[r²SCAN with hybrid band edges] amorphous Ge0.6Mg0.4O1.37N0.15 on GaN (remark: a learned potential made the glass): valence band offset (VBO, barrier for holes from GaN into Ge0.6Mg0.4O1.37N0.15) = 1.318 eV
[r²SCAN with HSE06 band edges] a-Al2O3/crystalline Zr interface (remark: a learned potential made the glass; doubtful): p-SBH = 4.629 eV
[r²SCAN with hybrid band edges] 4H-SiC–a-Al0.8Be0.2O1.4 interface (remark: a learned potential made the glass): valence band offset (VBO, barrier for holes from 4H-SiC into Al0.8Be0.2O1.4) = 2.979 eV
[r²SCAN with HSE06 band edges] a-Al2O3/V interface (remark: a learned potential made the glass; doubtful): p-SBH = 4.568 eV
[r²SCAN with HSE06 band edges] Rh on amorphous SiO2 (remark: a learned potential made the glass; doubtful): p-SBH = 4.386 eV
[r²SCAN with HSE06 band edges] a-HfO2/Al3Hf interface (remark: a learned potential made the glass; doubtful): p-SBH = 4.36 eV
[r²SCAN with HSE06 band edges] a-ZrO2/Ta3Sc interface (remark: a learned potential made the glass; doubtful): p-SBH = 4.164 eV
[r²SCAN with hybrid band edges] GaN–a-Ga0.8Ta0.2O1.7 interface (remark: a learned potential made the glass): valence band offset (VBO, barrier for holes from GaN into Ga0.8Ta0.2O1.7) = 1.334 eV
[r²SCAN with HSE06 band edges] largely disordered AlLu on amorphous HfO2 with 4.5 O/nm² between them (remark: a learned potential made the glass; doubtful): p-SBH = 4.51 eV
[r²SCAN with hybrid band edges] GaN–a-Ta0.7P0.3O2.5 interface (remark: a learned potential made the glass): valence band offset (VBO, barrier for holes from GaN into Ta0.7P0.3O2.5) = 1.31 eV
[r²SCAN with HSE06 band edges] a-SiO2/Hf3Re interface (remark: a learned potential made the glass; doubtful): p-SBH = 5.637 eV
[r²SCAN with HSE06 band edges] a-HfO2/Ti3Al interface (remark: a learned potential made the glass; doubtful): p-SBH = 4.35 eV
[r²SCAN with HSE06 band edges] a-SiO2/Pt3Sr interface (remark: a learned potential made the glass; doubtful): p-SBH = 5.881 eV
[r²SCAN with HSE06 band edges] a-Al2O3/crystalline IrTi interface, with 2 interfacial O atoms per nm² (remark: a learned potential made the glass; doubtful): p-SBH = 4.07 eV
[r²SCAN with HSE06 band edges] a-ZrO2/largely disordered OsZr interface (remark: a learned potential made the glass; doubtful): p-SBH = 4.079 eV
[r²SCAN with HSE06 band edges] crystalline Zr3AlC4 on amorphous Al2O3 with 4.5 O/nm² between them (remark: a learned potential made the glass; doubtful): p-SBH = 4.626 eV